DFT results

Q: What does r2SCAN meta-GGA give for Ti3Pt2Au (P4/mmm)?
A: The energy above hull is 34 meV/atom, the cohesive energy is 5.60 eV/atom, the states at Fermi level is 0.67 per eV per atom, the unenhanced Sommerfeld coefficient is 9.54 mJ/(mol K²), the density is 12.76 g/cm³ and the formation energy with spin-orbit coupling is -0.804 eV/atom.

Q: What does r2SCAN meta-GGA give for trigonal CaCd₂P₂ (#164)?
A: The vibrational entropy (50 K) is 22.0 J/(mol K), the vibrational entropy (100 K) is 63.0 J/(mol K), the vibrational entropy (200 K) is 129.5 J/(mol K), the vibrational entropy (298 K) is 174.5 J/(mol K), the vibrational entropy (600 K) is 258.5 J/(mol K) and the vibrational entropy (1000 K) is 322.0 J/(mol K).

Q: What does r2SCAN meta-GGA give for tetragonal Ta₈Tc (#139)?
A: The energy above hull is 25 meV/atom, the cohesive energy is 7.90 eV/atom, the states at Fermi level is 0.91 per eV per atom, the unenhanced Sommerfeld coefficient is 19.26 mJ/(mol K²), the density is 16.25 g/cm³ and the formation energy with spin-orbit coupling is -0.134 eV/atom.

Q: What does r2SCAN meta-GGA give for orthorhombic Ti₃O₃N₂ (#63)?
A: The isochoric heat capacity (50 K) is 11.2 J/(mol K), the isochoric heat capacity (100 K) is 46.4 J/(mol K), the isochoric heat capacity (200 K) is 108.0 J/(mol K), the isochoric heat capacity (298 K) is 143.2 J/(mol K), the isochoric heat capacity (600 K) is 181.6 J/(mol K) and the isochoric heat capacity (1000 K) is 192.8 J/(mol K).

Q: What does r2SCAN meta-GGA give for BaPt2InGa (P4/nmm)?
A: The energy above hull is 2 meV/atom, the cohesive energy is 4.58 eV/atom, the states at Fermi level is 0.50 per eV per atom, the unenhanced Sommerfeld coefficient is 5.85 mJ/(mol K²), the density is 10.51 g/cm³ and the formation energy with spin-orbit coupling is -0.823 eV/atom.

Q: What does PET-OMAD-S (machine-learned potential) give for cubic MgSc₃N (#221)?
A: The lowest optical phonon at the zone centre (negative if imaginary) is 200.4 cm⁻¹, the mean linear thermal expansion coefficient at 300 K is 7.327 10⁻⁶/K, the mean Grüneisen parameter at 300 K is 1.006, the heat capacity at constant pressure at 300 K is 110.05 J/(mol K) and the entropy at 298.15 K is 119.15 J/(mol K).

Q: What does PBEsol+DMFT give for cubic Ni₂GeSe₄ (#227)?
A: The electronic heat capacity coefficient γ is 17.360 mJ/(mol K²).

Q: What does PBEsol+DMFT give for orthorhombic Fe₂CoNiGe₈ (#71)?
A: The electronic heat capacity coefficient γ is 28.06 mJ/(mol K²).

Task: estimate the r2SCAN meta-GGA result for monoclinic La₃Ni₄Zn₇ (#12).
Answer: energy above hull 66 meV/atom, cohesive energy 3.23 eV/atom, states at Fermi level 0.59 per eV per atom, unenhanced Sommerfeld coefficient 19.3 mJ/(mol K²) and density 7.52 g/cm³

Task: estimate the r2SCAN meta-GGA result for Cu2Al3.
Answer: volume change on forming from the elements 2.93 %, heat of formation -93.0 kJ/mol and energy above competing phases -0.90 kJ/mol

Q: What does a learned potential, quasi-harmonic to first order, at constant pressure, without any electrons' part, on a structure that the potential relaxed and DFT didn't give for cubic Ti₄Fe₃Ga (#229)?
A: The heat capacity at constant pressure at 300 K by a learned potential is 184.8 J/(mol K).

Task: estimate the r2SCAN meta-GGA result for tetragonal MnCu₂Al₃ (#123).
Answer: energy above hull 18 meV/atom, cohesive energy 3.88 eV/atom, states at Fermi level 0.25 per eV per atom, unenhanced Sommerfeld coefficient 3.54 mJ/(mol K²) and density 5.53 g/cm³

Q: What does r²SCAN+rVV10 give for trigonal Rb₃CuCd₂Cl₉ (#164)?
A: The energy above hull is 39 meV/atom, the cohesive energy is 3.07 eV/atom, the states at Fermi level is 0.15 per eV per atom, the unenhanced Sommerfeld coefficient is 5.2 mJ/(mol K²) and the density is 3.70 g/cm³.

Task: estimate the r2SCAN meta-GGA result for orthorhombic PrMnB₄ (#55).
Answer: energy above hull 60 meV/atom, states at Fermi level 0.25 per eV per atom, unenhanced Sommerfeld coefficient 3.60 mJ/(mol K²), density 6.19 g/cm³ and net moment without 4f moments 0.00 μB per formula unit

Task: estimate the r2SCAN meta-GGA result for triclinic Yb₂Pd(BO₃)₂ (#2).
Answer: energy above hull 226 meV/atom, cohesive energy 6.06 eV/atom, states at Fermi level 0.98 per eV per atom, unenhanced Sommerfeld coefficient 25.3 mJ/(mol K²), density 7.39 g/cm³ and formation energy with spin-orbit coupling -2.648 eV/atom

Task: estimate the r²SCAN, quasi-harmonic to first order, at constant pressure, with the electrons' part, if any result for RbCu2Ga3O6 (R-3m).
Answer: heat capacity at constant pressure at 300 K by r2SCAN 241 J/(mol K)

Q: What does r2SCAN meta-GGA give for PdAg4Au2 (Cmmm)?
A: The energy above hull is 89 meV/atom, the cohesive energy is 3.21 eV/atom, the states at Fermi level is 0.27 per eV per atom, the unenhanced Sommerfeld coefficient is 4.48 mJ/(mol K²), the density is 12.24 g/cm³ and the formation energy with spin-orbit coupling is -0.004 eV/atom.

Measurements on MgSe (phase not stated) find a standard entropy of 62.8 J/(mol K) (298 K).
Q: What does r²SCAN, harmonic give for MgSe (P-43m)?
A: The ratio of the lowest phonon gap's upper edge to its lower (1 if there is no gap) by r2SCAN is 1.18, the zero-point energy by r2SCAN is 35.6 meV per atom and the vibrational entropy at 298 K by r2SCAN is 65.0 J/(mol K).

Q: What does r2SCAN meta-GGA give for TaNbWMn (F-43m)?
A: The energy above hull is 113 meV/atom, the cohesive energy is 6.38 eV/atom, the states at Fermi level is 0.42 per eV per atom, the unenhanced Sommerfeld coefficient is 3.92 mJ/(mol K²), the density is 13.53 g/cm³ and the formation energy with spin-orbit coupling is 0.024 eV/atom.

Task: estimate the r2SCAN meta-GGA result for TbAl (Pbcm).
Answer: vibrational entropy (50 K) 9.2 J/(mol K), vibrational entropy (100 K) 26.4 J/(mol K), vibrational entropy (200 K) 53.2 J/(mol K), vibrational entropy (298 K) 71.4 J/(mol K), vibrational entropy (600 K) 105.0 J/(mol K) and vibrational entropy (1000 K) 130.2 J/(mol K)

Task: estimate the PBEsol+DMFT result for triclinic V₂MoSe₆ (#2).
Answer: electronic heat capacity coefficient γ 15.678 mJ/(mol K²)

Task: estimate the PBEsol+DMFT result for triclinic SrCaPd₂CuGe₃ (#1) (+1% uniaxial strain along [001]).
Answer: electronic heat capacity coefficient γ 10.864 mJ/(mol K²)

Q: What does r2SCAN meta-GGA give for BaAgCu2F8 (I-4)?
A: The energy above hull is 95 meV/atom, the cohesive energy is 3.87 eV/atom, the states at Fermi level is 0.23 per eV per atom, the unenhanced Sommerfeld coefficient is 6.6 mJ/(mol K²) and the density is 5.41 g/cm³.

Task: estimate the r2SCAN meta-GGA result for Y2Ni2Cu (C2/c).
Answer: energy above hull 17 meV/atom, cohesive energy 4.61 eV/atom, states at Fermi level 0.69 per eV per atom, unenhanced Sommerfeld coefficient 8.15 mJ/(mol K²) and density 6.70 g/cm³

Q: What does r2SCAN meta-GGA give for cubic TaFe₄Rh (#216)?
A: The energy above hull is 67 meV/atom, the cohesive energy is 5.46 eV/atom, the states at Fermi level is 1.09 per eV per atom, the unenhanced Sommerfeld coefficient is 15.36 mJ/(mol K²), the density is 10.86 g/cm³ and the formation energy with spin-orbit coupling is -0.115 eV/atom.

Task: estimate the PBEsol+DMFT result for LiNbPt2 (P4/mmm).
Answer: electronic heat capacity coefficient γ 6.244 mJ/(mol K²)

Task: estimate the r²SCAN+rVV10 result for tetragonal AgIn₅Te₈ (#111).
Answer: isochoric heat capacity (50 K) 185 J/(mol K), isochoric heat capacity (100 K) 283 J/(mol K), isochoric heat capacity (200 K) 329 J/(mol K), isochoric heat capacity (298 K) 340 J/(mol K), isochoric heat capacity (600 K) 347 J/(mol K) and isochoric heat capacity (1000 K) 349 J/(mol K)

Task: estimate the r2SCAN meta-GGA result for CsHg2(NO3)2 (P-1).
Answer: energy above hull 76 meV/atom, cohesive energy 3.18 eV/atom, states at Fermi level 0.04 per eV per atom, unenhanced Sommerfeld coefficient 1.0 mJ/(mol K²), density 4.87 g/cm³ and formation energy with spin-orbit coupling -0.603 eV/atom

Experimentally, ThC2 (C2/c) has a cohesive energy of 7.35 eV per atom (monoclinic, atomization energy from thermochemical data at 298 K), a density of 8.96 g/cm³ (monoclinic) and a formation enthalpy of -117.2 kJ/mol (monoclinic, 298 K).
Q: What does r2SCAN meta-GGA give for α-ThC2 (C2/c)?
A: The energy above hull is 0.0 meV/atom, the cohesive energy is 7.45 eV/atom, the states at Fermi level is 0.34 per eV per atom, the unenhanced Sommerfeld coefficient is 2.37 mJ/(mol K²), the density is 9.05 g/cm³ and the formation energy with spin-orbit coupling is -0.386 eV/atom.

Task: estimate the PBEsol+DMFT result for L12 Pd₃Sn (+1.5% biaxial strain in the (111) plane, other dimensions held).
Answer: electronic heat capacity coefficient γ 1.504 mJ/(mol K²)

Q: What does PBEsol+DMFT give for orthorhombic VWP₂ (#26)?
A: The electronic heat capacity coefficient γ is 6.412 mJ/(mol K²).

Q: What does r2SCAN meta-GGA give for Sr2TmTaO6 (P21/c)?
A: The isochoric heat capacity (50 K) is 44 J/(mol K), the isochoric heat capacity (100 K) is 104 J/(mol K), the isochoric heat capacity (200 K) is 172 J/(mol K), the isochoric heat capacity (298 K) is 204 J/(mol K), the isochoric heat capacity (600 K) is 235 J/(mol K) and the isochoric heat capacity (1000 K) is 244 J/(mol K).